Simulation summary

rigid-ion Morse (force field) gives rutile SnO2 (P42/mnm) (+1.5% shear strain between [001] and [110]) a strain energy per atom of 1.054 meV atom⁻¹ and a shearing stress of 1.881 GPa.

LDA gives Ca2GeSe4Sn (P2/m) (-1.5% biaxial strain parallel to (001)) a strain energy per atom of 3.023 meV atom⁻¹ and an average in-plane stress (σ_xx + σ_yy)/2 (tensile > 0) of -1.349 GPa.

r2SCAN predicts that corundum-type indium sulphide (-2% biaxial strain parallel to (11-20)) has a strain energy per atom of 6.816 meV atom⁻¹ and an average in-plane stress (σ_xx + σ_yy)/2 (tensile > 0) of -2.511 GPa.

PET-OMat-S (machine-learned potential) gives CoFe10Pd (C2/m) (under uniaxial strain of +2% in the [010] direction, other dimensions fixed) a strain energy per atom of 3.147 meV atom⁻¹ and a uniaxial stress (tension positive) of 4.120 GPa.

GFN1-xTB (tight binding) gives SiGe4C3 (I-42m) (+4.5% biaxial strain in the (100) plane, other dimensions held) a strain energy per atom of 48.59 meV atom⁻¹ and an average in-plane stress (σ_xx + σ_yy)/2 (tensile > 0) of 10.36 GPa.

PBEsol predicts that Al3As2B2P3 (R3m) (+0.75% biaxial strain parallel to (0001)) has a strain energy per atom of 1.190 meV atom⁻¹ and an average in-plane stress (σ_xx + σ_yy)/2 (tensile > 0) of 1.427 GPa.

r2SCAN gives indium orthotantalate (C2/m) (uniaxial strain ε = +1.5% along [010]) a strain energy per atom of 2.281 meV atom⁻¹ and a uniaxial stress (tension positive) of 3.416 GPa.

r2SCAN+D3(BJ) predicts that AgHSe (Aem2) (+1% biaxial strain in the (100) plane) has a strain energy per atom of 0.329 meV atom⁻¹ and an average in-plane stress (σ_xx + σ_yy)/2 (tensile > 0) of 0.258 GPa.

GAM gives Cl3GeNa (R3c) (+2.25% biaxial strain parallel to (0001)) a strain energy per atom of 0.896 meV atom⁻¹ and an average in-plane stress (σ_xx + σ_yy)/2 (tensile > 0) of 0.352 GPa.

optB88-vdW predicts that CdLa3O (Pm-3m) (uniaxial strain ε = +1% along [110]) has a strain energy per atom of 0.631 meV atom⁻¹ and a uniaxial stress (tension positive) of 0.762 GPa.

PET-OMat-S+D3(BJ) (machine-learned potential) gives Föppl-structure dilithium peroxide (+1% biaxial strain parallel to (11-20)) a strain energy per atom of 0.941 meV atom⁻¹ and an average in-plane stress (σ_xx + σ_yy)/2 (tensile > 0) of 1.888 GPa.

PBEsol predicts that 21H-carborundum (-1.5% biaxial strain parallel to (0001)) has a strain energy per atom of 8.945 meV atom⁻¹ and an average in-plane stress (σ_xx + σ_yy)/2 (tensile > 0) of -9.508 GPa.

r2SCAN gives Al8AsN2P4Sb (Fmm2) (uniaxial strain ε = +1.5% along [001]) a strain energy per atom of 1.057 meV atom⁻¹ and a uniaxial stress (tension positive) of 1.260 GPa.

PET-OMat-S+D3(BJ) (machine-learned potential) predicts that Ti3InN (Pm-3m) (+2.4% biaxial strain in the (111) plane) has a strain energy per atom of 10.30 meV atom⁻¹ and an average in-plane stress (σ_xx + σ_yy)/2 (tensile > 0) of 4.751 GPa.

PET-MAD-S 1.6 (machine-learned potential) gives Au4Ti (I4/m) (-1% biaxial strain parallel to (001)) a strain energy per atom of 0.871 meV atom⁻¹ and an average in-plane stress (σ_xx + σ_yy)/2 (tensile > 0) of -0.783 GPa.

Hartree-Fock+SOC predicts that SrPb3S4 (R-3m) (-1% uniaxial strain along [1-100]) has a strain energy per atom of 0.647 meV atom⁻¹ and a uniaxial stress (tension positive) of -0.704 GPa.